DFT results

According to GGA-PBEsol, MgZnO2 in R-3m has an elastic constant C33 of 318.4 GPa, an elastic constant C44 of 69.16 GPa, a Poisson's ratio (Hill average) of 0.289, a longitudinal speed of sound in a polycrystal of 7.340 km/s, a transverse speed of sound in a polycrystal of 3.995 km/s and an elastic Debye temperature of 625.8 K.

At the r²SCAN+rVV10 level, Ba₃Sn₂O₅(OH)₄ in C2 shows a calculated band gap of 2.4 eV.

According to r²SCAN, MnAlSi in P4/nmm has a density of 4.37 g/cm³, an energy above competing phases of 40 meV/atom, a cohesive energy of 4.11 eV/atom and a states at Fermi level of 0.30 per eV per atom.

According to r²SCAN, Eu₃SiO₅ in P4/ncc has a net moment of 2.3 μB per atom. Experimentally, it has a saturation moment per atom of 2.23 μB (0 K).

At the r²SCAN level, Th₂CO₂ in P3̄m1 shows a density of 10.11 g/cm³, an energy above competing phases of 47 meV/atom and a cohesive energy of 7.68 eV/atom.

At the r²SCAN+rVV10 level, SrUF6 in P42/m shows a largest atomic moment of 1.66 μB, a magnetisation of 0.00 T and a lead of parallel spins over the best other order of -1 meV per magnetic atom.

According to HSE, Pb₄MgIn₂O₈ in P1̄ has a calculated least direct gap of 3.01 eV.

According to r²SCAN, Tb₂Pd₃CuP₄ in C222 has an energy of formation of -1.0 eV per atom.

According to PBE+D3(BJ), a sheet of BiSbSeTe2 in C2/m (2 layers) has a cleavage energy of 0.5 J/m².

According to r²SCAN, of the electrons alone, at long wavelengths, LuYCu₂S₄ in P3m1 has a refractive index of 2.771 and a birefringence of 0.020.

At the HSE level, Ac₃NS₃ in P6₃/m shows a calculated least direct gap of 2.86 eV.

According to r²SCAN, TmCuO₃ in R3c has a volume of 11 Å³ per atom.

At the r²SCAN level, K₃Fe₄Au₃O₆ in C2 shows a density of 6.21 g/cm³.

At the r²SCAN level, CsNa₂Li₂Cl₅ in Amm2 shows a static permittivity of 6.

According to VASP (mBJ), the AlIn₃AsSb₃ system has a log10 of the direct electron Auger coefficient Cn of -28.63 cm⁶/s, a log10 of the direct hole Auger coefficient Cp of -29.05 cm⁶/s and a height of the lowest X or L valley of 0.0570 eV.

At the the Bethe-Salpeter equation (on r²SCAN's bands, from G0W0's gap) level, germanium oxide in R3 (gap: G0W0) shows a calculated photon energy of the first bright exciton (counted from G0W0's gap) of 6.10 eV.

At the PET-MAD-S 1.6 (machine-learned potential) level, TaNbC₂ in P6̄m2 shows a volume of 13 Å³ per atom.

According to r²SCAN, RbBiB2O6 in Ama2 has a net moment of 0.0 μB per atom.

At the a learned potential, which relaxed it where DFT didn't level, Li₃La₃Sb₄ in I4̄3d shows a volume, as a learned potential alone relaxes it of 24.46 Å³ per atom, a formation energy, as a learned potential alone relaxes it of -1.007 eV per atom and an energy above rivals, as a learned potential alone relaxes it of 168 meV per atom.

At the r²SCAN+rVV10 level, Cs₂SiAs₂ in Ibam shows a net moment of 0.0 μB per atom.

According to optB86b-vdW, Zr₂HIBr₅ in Cm has an energy of formation of -1.2 eV per atom.

At the GGA-PBEsol level, BeZnS₂ in P4̄m2 (-2.4% uniaxial strain along [100]) shows a lowest optical phonon at the zone centre (negative if imaginary) of 139.7 cm⁻¹, a mean lattice thermal conductivity at 300 K of 31.21 W/(m K), a lattice thermal conductivity across the c axis at 300 K of 34.50 W/(m K), a lattice thermal conductivity along the c axis at 300 K of 24.62 W/(m K) and a mean lattice thermal conductivity at 300 K with a single isotope of each element of 34.82 W/(m K).

At the r²SCAN level, LaIrS₆ in R3̄ shows a density of 5.42 g/cm³, an energy above competing phases of 103 meV/atom and a cohesive energy of 4.50 eV/atom.

According to r²SCAN, KCu₄S₃ in P6₃/mmc has a net moment of 0.0 μB per atom.